antifluorite Mg2Si, uniaxially strained by +1.6% along [111] / PET-MAD-S 1.6 (machine-learned potential) / minimum optical phonon frequency ω_min at the Γ point (imaginary modes negative) 262.9 1/cm
(11-20)-oriented LiZnIn3Bi4 surface (space group #156) / r2SCAN+rVV10 / surface energy σ 0.42 J/m^2
Sr2RhIr3Sb4 (space group #115) / r2SCAN / Rh 4d electron count per atom (filled states) 8.6 / Rh 4d-band center vs. E_F (occupied states) -2.58 eV / Ir 5d electron count per atom (filled states) 8.3 / Ir 5d-band center vs. E_F (occupied states) -2.85 eV / Sb 5s electron count per atom (filled states) 1.6 / Sb 5s-band center vs. E_F (occupied states) -10.30 eV
La4NiIn12 (space group #229) / r2SCAN / average QTAIM atomic volume of La 24.0 Å³ / average QTAIM atomic volume of Ni 17.0 Å³ / average QTAIM atomic volume of In 26.9 Å³
ZrRhPdAu (space group #47) / r2SCAN / EFG V_zz (Zr) -0.61 ×10²¹ V/m² / modulus of the zirconium nuclear quadrupole coupling e²Qq/h 2.61 MHz / highest Zr NQR frequency 0.782 MHz / EFG V_zz (Rh) -8.98 ×10²¹ V/m² / EFG asymmetry (Rh) 0.02
ScCo2Sn (space group Fm-3m), at 10 GPa / OFR2 / magnetization M 0.26 μB/atom; vs experiment: ScCo2Sn (Fm-3m) at ambient pressure: saturation moment per atom 0.255 μB (at 4.2 or 5 K)
Mg2Zn3SeS4 (space group #119), Mg vacancy (V(Mg)) / r2SCAN with HSE06 band edges (remark: further charges may be stable) / ZPL of the conduction-band-to-defect transition (initial charge state -1) 1.51 eV / Franck–Condon relaxation energy on electron trapping by the -1 charge state 0.41 eV / mean phonon energy of the q → q − 1 electron-capture transition with q = -1 38 meV / lower-bound Huang-Rhys factor for capture of an electron by the defect with charge -1 10.8 / classical barrier for nonradiative electron capture in the -1 charge state 0.74 eV / luminescence peak if a centre of charge -1 captures an electron radiatively 1.10 eV
HfOSe (space group #198) / r2SCAN / ε_inf 7.56 / phonon contribution to the static permittivity 9.30 / refractive index n 2.75 / birefringence Δn 0.000 / sub-bandgap reflectance 0.218 / optical polarizability 8.01 Å³ per formula unit
Au4HgP10 (space group #160) / r2SCAN / CIELAB lightness L* 66 / a* (CIELAB colour) 3 / b* (CIELAB color) -5 / C* 6
Ra2CaReO6 (space group #225) / r2SCAN / average QTAIM atomic volume of Ra 25.4 Å³ / average QTAIM atomic volume of Ca 11.0 Å³ / average QTAIM atomic volume of Re 9.2 Å³ / average QTAIM atomic volume of O 13.5 Å³
Ho3Os4Ge13 (space group Pm-3n) / r2SCAN / average QTAIM atomic volume of Ho 15.8 Å³ / average QTAIM atomic volume of Os 20.4 Å³ / average QTAIM atomic volume of Ge 18.2 Å³
ordered Zr2.5Ti0.5Zn2 (space group #123) / PET-OMAD-S (machine-learned potential) (remark: doubtful: it relaxed to a cell whose proportions differ from the given one's by over 8%) / E_f -0.22 eV per atom
interfacial Na interstitial in a β-phase Si3N4 film on Si(111), 1.95×10¹⁴ atoms/cm² / r2SCAN (remark: another sort of site lies lower; an idealized interface; this method failed its lab check) / E_rel of an interstitial in bulk Si vs. the main interface site 2.02 eV / ΔE_site (N-substitutional, at interface, main interface site = 0) -0.28 eV / E(interstitial at interface) − E(main interface site) 0.00 eV
LiAsO2 (space group P21/m) / HSE06+BSE / binding energy of the lowest zero-momentum exciton 0.860 eV / lowest dipole-allowed exciton energy 3.267 eV / n(589 nm) with excitonic effects 2.126
iridarsenite (IrAs2) / r2SCAN / E_f -0.56 eV per atom
Ni3CoO7 (space group P-1) / r2SCAN / D_calc 5.97 g cm⁻³ / E_coh per atom 4.49 eV per atom / total density of states (TDOS) at E_F 0.32 per eV per atom
Ag4Zn8In (space group #25) / r2SCAN / ε″ (interband, 3 eV) 11 / ε″ (interband, 5 eV) 2.6
Fe8Al4C (space group #25) / r2SCAN / DOS(E_F) 0.51 per eV per atom
Na5VO5 (space group #57) / r2SCAN / modulus of rigidity 28.6 GPa / modulus of elasticity in tension 72.2 GPa / transverse contraction ratio 0.26 / D_calc 2.72 g cm⁻³ / bulk modulus 50.7 GPa / universal anisotropy index (5G_V/G_R + K_V/K_R − 6) 0.22
wolframite-type MnWO4 / HSE06 / E_f -2.16 eV per atom; vs experiment: formation enthalpy -1305 kJ/mol (monoclinic, 298 K)
Mn2VBr6 (space group C2/m) / HSE06 / largest absolute integrated magnetization in any Mn atomic sphere 4.55 μB / largest absolute integrated magnetization in any V atomic sphere 2.59 μB
Ba3Pt2Ga4 (space group C2/m) / r2SCAN / abs. cross section per particle volume (small sphere in water, 400–700 nm) 23 μm²/μm³ / abs. cross section per particle volume (small sphere in water, 700–1350 nm) 6.6 μm²/μm³
Au4GaSn5 (space group Immm) / r2SCAN / theoretical energy gap 0.00 eV
CoRh2Ga3 (space group #123) / r2SCAN / abs. cross section per particle volume (small sphere in water, 400–700 nm) 16 μm²/μm³ / abs. cross section per particle volume (small sphere in water, 700–1350 nm) 6.5 μm²/μm³